AuSe4S2Cl2 [P-1] by r²SCAN+rVV10 => electron effective mass m_e* at 21° to [1−1−1] 2.1 mₑ, electron effective mass m_e* at 4° to [01−1] 2.7 mₑ, electron m* at 33° relative to the a axis 18 mₑ
cesium indium pyrophosphate [P21/c] by r2SCAN => conduction-band effective mass along b 0.45 mₑ, electron m* at 9° relative to the a axis 0.54 mₑ, m_e* at 9° from the ab-plane normal 0.55 mₑ
K3YAc2S6 [C2/m] by r²SCAN+rVV10 => conduction-band effective mass along b 0.55 mₑ, effective mass of conduction electrons along a direction inclined 14° to the reciprocal lattice vector a* 0.59 mₑ, electron effective mass along a direction 14° from [001] 0.71 mₑ
RbFe2AuBr8 [P-1] by r²SCAN+U+rVV10 => electron m* at 4° relative to the a axis 5.1 mₑ, electron effective mass m_e* at 4° to [1−1−1] 9.5 mₑ